{"formula": "Co4Hf3V", "sg": "Im-3m", "xc": "DFT (PBEsol)", "ΔE_mix vs. Pm-3m CoV and Pm-3m CoHf [meV/atom]": 49.41, "Poisson's ratio νH in the Hill approximation": 0.327, "vL (polycrystal) [km s⁻¹]": 4.725, "polycrystalline shear wave velocity [km s⁻¹]": 2.397, "elastic-constant Debye temperature TD [K]": 328.9}